crystal  space group  system  theory  lowest bright exciton energy [eV]
2H-BaNiO3  P63/mmc  -  HSE06+BSE  2.805
NiSrF6  R-3m  at 16 GPa  HSE06+BSE  3.125